Formula & Space group & Case & Theory & Remark & Result & observed \\
\hline
Al2O5SSi2 & #8 & - & LDA & - & E_f -2.68 eV/atom & - \\
La3O7Pt & #63 & - & r2SCAN & - & elastic stiffness C11 271 GPa; elastic stiffness C12 107 GPa; elastic stiffness C13 116 GPa; elastic stiffness C22 159 GPa; elastic stiffness C23 47.2 GPa; elastic stiffness C33 213 GPa & - \\
In2MgRh2 & #127 & - & r2SCAN & - & Rh 4d orbital occupancy per atom 8.6; occupied Rh 4d band center relative to the Fermi level -2.29 eV; In 5s orbital occupancy per atom 1.1; occupied In 5s band center relative to the Fermi level -6.37 eV; In 5p orbital occupancy per atom 2.3; occupied In 5p band center relative to the Fermi level -3.41 eV & - \\
MoNV & #129 & - & PBEsol & - & volume 10.8 Å3/atom & - \\
BeNaSb & #187 & - & LDA & - & C44 5.96 GPa; ν_VRH 0.275 & - \\
glaserite-type K3Na(SeO4)2 & P-3m1 & electrons & HSE06 with spin–orbit coupling & - & absolute Seebeck coefficient S(T = 900 K) at doping level N = 1e+18 cm⁻³ -556 uV/K; absolute Seebeck coefficient S(T = 900 K) at doping level N = 1e+19 cm⁻³ -359 uV/K; absolute Seebeck coefficient S(T = 900 K) at doping level N = 1e+20 cm⁻³ -174 uV/K & - \\
AsBa2Ca2OSb & #107 & at a temperature of 600 K & r2SCAN+rVV10 & - & median mean free path Λ of thermal energy carriers 19 nm; v_median of heat-carrying phonons 2.3 km/s; median phonon lifetime (heat-carrying modes) 7.7 ps & - \\
a-Co0.63Ni0.23Nb0.14 & - & - & r2SCAN & a learned potential made the glass & phonon heat capacity Cv(100 K) in the harmonic approximation 0.224 kJ/(kg K); phonon heat capacity Cv(150 K) in the harmonic approximation 0.297 kJ/(kg K); phonon heat capacity Cv(200 K) in the harmonic approximation 0.333 kJ/(kg K); phonon heat capacity Cv(250 K) in the harmonic approximation 0.352 kJ/(kg K); phonon heat capacity Cv(300 K) in the harmonic approximation 0.363 kJ/(kg K); phonon heat capacity Cv(400 K) in the harmonic approximation 0.375 kJ/(kg K) & - \\
As2Mg4O & #139 & - & r2SCAN with spin–orbit coupling & - & energy separation of the spin-split valence bands 0.00 meV; linear spin-splitting coefficient for holes 0.00 eV Å; conduction-band spin splitting 0.00 meV; SOC-induced spin-splitting parameter α (conduction band) 0.00 eV Å & - \\
CO2 & C2 & -3% biaxial strain in the (001) plane & HSE06+BSE & - & lowest direct exciton binding energy 1.779 eV; lowest dipole-allowed exciton energy 8.396 eV; n(589 nm) with excitonic effects 1.707 & unstrained CO2 (solid, Pa-3): refractive index = 1.41 (at 589 nm) \\
Mn5Ga2Si & I4/mmm & - & r2SCAN & - & real relative permittivity (n² − k²) at 633 nm 5.2; optical dielectric constant (imaginary part, 633 nm) 21 & - \\
BeB2C2 & Pmmn & start: r²SCAN & GW (G0W0@r2SCAN) & - & calculated band gap 1.34 eV & - \\
As4CdGeIn2 & #121 & - & HSEsol & - & volume 26.1 Å3/atom & - \\
URe2 & Cmcm & - & r2SCAN & - & density of states at the Fermi energy 1.18 per eV per atom & - \\
K2PbSe4Zn2 & #12 & - & r2SCAN+rVV10 & - & K 3p orbital occupancy per atom 6.0; normalized first moment of the occupied K 3p projected density of states about the VBM -14.17 eV; Pb 6s orbital occupancy per atom 2.0; normalized first moment of the occupied Pb 6s projected density of states about the VBM -7.13 eV; Pb 6p orbital occupancy per atom 1.7; Zn 3d orbital occupancy per atom 10 & - \\
NiO4Sb & #109 & - & r2SCAN+U & - & volume 10.6 Å3/atom & - \\
Ba3CoO6 & C2/m & - & LDA & - & mean density of states in a window of roughly ±0.2 eV centred on EF 0.621 states/eV per atom; electron spin polarization in an energy window around EF -97.39 %; largest single-site spin moment (m_max) 1.443 μB & - \\
FrH2Rb & #123 & - & r2SCAN+rVV10 & - & electron effective mass m* 0.50 m0 & - \\
Au4SnSr2Zn3 & #115 & - & r2SCAN & - & reflectance at 450 nm 73 %; reflectance at 550 nm 71 %; reflectance at 633 nm 71 %; reflectance at 650 nm 71 % & - \\
Al2CaMgZn2 & #164 & neutral Ca antisite on the Mg site (Ca_Mg), 36-atom supercell & LDA & - & mean density of states in a window of roughly ±0.4 eV centred on EF 0.397 states/eV per atom & - \\
Cr3K3O8Ti & #166 & - & r2SCAN+U shifted to the HSE06 gap & - & direct absorption onset at α = 1 μm⁻¹ 4.12 eV; calculated energy difference ΔE (absorption onset minus band gap) 0.22 eV; direct absorption onset at α = 10 μm⁻¹ 4.49 eV; direct contribution to the absorption coefficient at 589 nm 0.00 per μm; photovoltaic efficiency limit of a 0.5 μm film from direct optical transitions 0.0 % & - \\
O4Ti5 & #87 & - & r2SCAN & - & E_f -2.39 eV/atom & - \\
Cd2Pb3S5 & #139 & biaxially strained by -0.75% in the (100) plane & HSE06 & - & calculated band gap 1.08 eV & - \\
Pd9Sb2Sn & #123 & - & r2SCAN & - & Pd 4d projected DOS at the Fermi level (states/eV per Pd atom) 0.40; Sn 5s projected DOS at the Fermi level (states/eV per Sn atom) 0.044; Sn 5p projected DOS at the Fermi level (states/eV per Sn atom) 0.36; Sb 5s projected DOS at the Fermi level (states/eV per Sb atom) 0.051; Sb 5p projected DOS at the Fermi level (states/eV per Sb atom) 0.85 & - \\
Ag2LiSbTe4 & I-42m & - & r2SCAN & - & E_f -0.25 eV/atom & - \\
pyrochlore La2O7Ti2 & - & - & HSE06 & - & calculated band gap 4.43 eV & La2O7Ti2 (monoclinic perovskite, P21): band gap = 3.8 eV \\
MnRh2Ti & #123 & - & PBEsol & not the ground state & magnetization M 1.02 Bohr magnetons per atom & - \\
BiAsSe & C2/m & (110) surface, ending in Se over BiAs & r2SCAN+rVV10 & - & direction-averaged surface stress (tensile positive) 1.1 N/m & - \\
CoO4S & #216 & - & HSE06 & - & calculated band gap 4.79 eV & - \\
BaBe2ZnB2O6F2 & P-3 & at 4 GPa & HSE06 & doubtful & orientationally averaged effective hole mass (harmonic average) 1.930 m0 & - \\
Mn20Si7Ti & #148 & double counting: fixed, bands: r2scan, kelvin: 600 & r2SCAN+DMFT at 600 K with a fixed double counting & - & relative resistivity variation (assumed scattering rate 1/τ → 0.1/τ) 54 % & - \\
La3MnS6 & #36 & at a temperature of 300 K & r2SCAN+rVV10 & - & median mean free path Λ of thermal energy carriers 39 nm; v_median of heat-carrying phonons 2.1 km/s; median phonon lifetime (heat-carrying modes) 13 ps & - \\